compound & symmetry & theory & convex hull distance ΔE_hull [meV/atom] & atomization energy per atom [eV per atom] & crystal density [g/cm^3] & experiment \\
\hline
orthorhombic BaSr₂RhO₅ & Immm, #71 & r2SCAN & 0.0 & 5.19 & 6.06 & - \\
La2S3 & I-42d & r²SCAN+rVV10 & 18 & 6.06 & 4.98 & La2S3 (phase not stated): cohesive energy = 683.6 kcal/mol, density = 4.92 g/cm³ (293 K) \\